Compound, Symmetry, Theory, Electric field gradient Vzz at Li [×10²¹ V/m²]
LiSc5S8, F-43m, r2SCAN, 0.00